First-principles data

Within r2SCAN, Cu₂InMg₂ (C2/m, monoclinic) is found to have a shear modulus of 30.9 GPa, a Young's modulus of 81.2 GPa, a Poisson ratio of 0.31, a density of 5.49 g/cm³, a hydrostatic bulk modulus of 70.1 GPa and a universal anisotropy index of 1.1.
Within PBEsol, AgCdLiS₄Si (I4̄, tetragonal) is found to have a lowest optical phonon at the zone centre (negative if imaginary) of 47.18 cm⁻¹, a mean electronic relative permittivity of 5.776, a long-wavelength refractive index (mean over directions) of 2.403 and a birefringence (extraordinary less ordinary index) of -0.049.
Within r2SCAN, HfZr₄ (Imma, orthorhombic) is found to have a unscreened plasma energy of free electrons of 3.67 eV, a least unscreened plasma energy over polarisations of 3.24 eV, a lowest plasmon of 8.06 eV, a plasmonic quality −ε1/ε2 at 633 nm of 0.09, a sunlight absorbed by an opaque piece of 39 % and a daylight through a 10 nm film of 20 %.
Within r2SCAN+rVV10, PdSiSe3 (C2/m) (at 600 K) is found to have a median speed (heat carriers along the worst direction) of 0.92 km/s and a median lifetime (heat carriers along the worst direction) of 14 ps.
FSeZn (C2, monoclinic) ((001) plane strained biaxially by +1.6%) was studied in MACE-MPA-0+D3(BJ) (machine-learned potential), where its lowest optical phonon at the zone centre (negative if imaginary) equals 76.46 cm⁻¹.
Within PBEsol, Al3Se2S2 (C2/m) is found to have a density of states within about 0.4 eV of the Fermi level of 0.196 states/eV per atom, a shear modulus (Hill average) of 42.61 GPa, a Young's modulus (Hill average) of 105.1 GPa, a highest zone-centre vibration of the computed cell of 387.0 cm⁻¹, a Poisson's ratio (Hill average) of 0.233 and a longitudinal speed of sound in a polycrystal of 5.639 km/s.
Within r2SCAN, luzonite-type Ga₃InP₄ (P4̄3m, cubic) is found to have a mean static permittivity of 11.9, a mean polar phonon of 47 meV and a mean phonon of 30 meV.
Within r2SCAN, HfNNb (P3m1, trigonal) is found to have a colour CIELAB (L*) of 77, a colour CIELAB (a*) of 1, a colour CIELAB (b*) of 3 and a colour CIELAB (C*) of 4.
Ag₃Ca₄Ga (Pmm2, orthorhombic) was studied in r2SCAN, where its plasma frequency equals 3.53 eV, its rms Fermi velocity equals 4.38 ×10⁵ m/s, its resistivity times mean free path equals 19.4 ×10⁻¹⁶ Ω m², its lowest plasma frequency equals 3.00 eV, its highest plasma frequency equals 3.94 eV and its resistivity times mean free path along best axis equals 16.6 ×10⁻¹⁶ Ω m².
FeNbO₄ (Pnc2, orthorhombic) was studied in r2SCAN+U, where its switching barrier upper bound equals 76.1 meV/atom, its polar well depth upper bound equals 76.1 meV/atom and its non-polar reference's energy above the crystal equals 76.1 meV/atom.
amorphous Ni-B-W (40 at.% B and 10 at.% W, balance Ni) was studied in r2SCAN (remark: a learned potential made the glass), where its Kubo-Greenwood resistivity at 300 K equals 182 μΩ cm.
Within HSE06, CsEuS₄V (P2₁/m, monoclinic) is found to have a computed band gap of 1.26 eV.